Calculations on Nd3InC (space group Pm-3m) with r2SCAN + SOC (remark: The undoped crystal's own electrons and holes change the coefficient by 10 μV/K or more up to 10²¹ per cm³ at 300 K, up to 10²¹ at 600 K and up to 10²¹ at 900 K, and the second set's often at heavier doping and lower temperature too. Those values hang on the overlap, and on giving electrons and holes the same relaxation time. r2SCAN can close a real gap. In the DFT code and without spin-orbit coupling, HSE06 gives these bands no gap) yield a undoped Seebeck coefficient (300 K) of 13 μV/K, a undoped Seebeck coefficient (600 K) of 25 μV/K and a undoped Seebeck coefficient (900 K) of 27 μV/K. With r2SCAN+U and HSE06, we obtain for gillespite II (BaFeSi4O10) a highest polar longitudinal frequency of 1262 cm-1. Calculations on Hf6PtSn (space group Pm-3) with r²SCAN yield a bulk modulus of 129 GPa. Calculations on a sheet of cobalt trichloride (CoCl3) (space group R-3) (3L) with r2SCAN+rVV10 yield a mean distance to the nearest neighbour of 2.237 Å, a height between the outermost atoms of 13.83 Å and a mean spacing of the layers of 5.647 Å. With r²SCAN, we obtain for lithium dysprosium tetraphosphate (LiDyP4O12) (space group C2/c) (at 600 kelvin) a frequency below which heat is carried (50%) of 57 cm-1 and a frequency below which heat is carried (90%) of 535 cm-1. Calculations on LN-type zinc metatitanate with r²SCAN yield a bulk over shear modulus of 2.48, a longitudinal sound speed of 7.58 km/s, a transverse sound speed of 3.88 km/s, a mean sound speed of 4.35 km/s, a Debye temperature of 596 K and a minimum lattice thermal conductivity of 1.8 W/(m K). Calculations on YRu2Ga2C (space group P4/mmm) with r²SCAN (remark: metallic, and in good metals electrons carry most of the heat) yield a bulk over shear modulus of 1.81, a longitudinal sound speed of 6.13 km/s, a transverse sound speed of 3.46 km/s, a mean sound speed of 3.85 km/s, a Debye temperature of 462 K and a minimum lattice thermal conductivity of 1.2 W/(m K). Calculations on AuSBr (space group P2_1/c) with r2SCAN+rVV10 yield a nearest neighbours (Au–S) of 2.36 Å and a nearest neighbours (Au–Br) of 2.48 Å. Calculations on P-4m2 Ga2AsP(100) [zincblende (110)] on P3121 Se(10-10) with r2SCAN+rVV10 with HSE06 band edges yield a valence offset (film less substrate) of 0.16 eV and a conduction offset (film less substrate) of 0.35 eV. Calculations on LaY3B24 (space group P4/mmm) with r²SCAN yield an interband ε2 (0.5 eV) of 9.8, an interband ε2 (0.75 eV) of 2.5, an interband ε2 (1 eV) of 1.3, an interband ε2 (1.25 eV) of 0.88, an interband ε2 (1.5 eV) of 0.68 and an interband ε2 (2 eV) of 0.78. With r²SCAN, we obtain for Ga2SeS2 (space group Imm2) (at 300 kelvin) a frequency below which heat is carried in 100 nm grains (50%) of 67 cm-1 and a frequency below which heat is carried in 100 nm grains (90%) of 119 cm-1. Calculations on a crystalline Mo3W/a-Al2O3 stack, with 2 O/nm² at the interface with r2SCAN with HSE06 band edges (remark: a learned potential made the glass; doubtful) yield a hole barrier of 3.859 eV. Calculations on SrGd2Al2O7 (space group I4/mmm) with r²SCAN yield a largest spin moment within a sphere of 6.85 μB. Calculations on Na5YMo4O16 (space group I4_1/a) with r²SCAN yield a shear modulus of 24.1 GPa, a Young's modulus of 63.1 GPa, a Poisson ratio of 0.31, a density of 3.82 g/cm³, a hydrostatic bulk modulus of 56.0 GPa and a universal anisotropy index of 0.22. With HSE12s, we obtain for Hf2ZrCrN4 (space group Pmmm) a calculated band gap of 0.0 eV. With r²SCAN, we obtain for thallium metaniobate (TlNbO3) (space group R3m) an energy of formation of -2.3 eV/atom. Calculations on RbHoSnI6 (space group P312) with r2SCAN+rVV10 yield a distance to the next valence band of 0.66 eV. With r2SCAN+rVV10, we obtain for Cs2RbUBr8 (space group P2/m) a sizes of spin moments (with spin-orbit coupling, U) of 1.12 μB and a net spin moment (with spin-orbit coupling) of 0.94 μB per formula unit. Calculations on Fe2Pt (space group Cmmm) (same cell size and shape as Fe2Co) with GGA-PBEsol yield a density of states within about 0.2 eV of the Fermi level of 1.186 states/eV per atom, a spin polarisation near the Fermi level of -21.68 % and a largest spin moment on one atom of 2.412 μB. With r2SCAN+rVV10 shifted to the HSE06 gap, we obtain for Tl2PaNp2Se6 (space group C2/m) a refractive index at 589 nm (perpendicular to the ab plane) of 2.57, a refractive index at 589 nm (along a) of 3.32 and a refractive index at 589 nm (along b) of 3.36. Calculations on CaLa2ZnTi2O9 (space group P2_1/c) (gap: HSE06, wavelength: 589, thickness: 500) with r2SCAN with independent particles and HSE06's gap yield a spread of the onset of absorption between polarisations of 0.03 eV, an absorption coefficient at 589 nm of 0.00 per μm, a limiting solar efficiency of a film 500 nm thick of 0.0 %, an electronic permittivity by independent particles of 4.65 and a Abbe number of 28.7. With r²SCAN, we obtain for Au2PdSn (space group P4/mmm) a nearest neighbours (Au–Au) of 2.88 Å and a nearest neighbours (Pd–Sn) of 2.88 Å. Calculations on TmBiTe3 (space group R3m) with r2SCAN+rVV10 yield a shear modulus of 20 GPa and a Young's modulus of 49 GPa. Calculations on Pr3Si2O8Cl (space group C2/c) with r²SCAN yield an electron Frohlich coupling of 3.53, an electron polaron binding of 195 meV, an electron polaron mass of 2.5 m_e and a mean longitudinal polar phonon of 52 meV.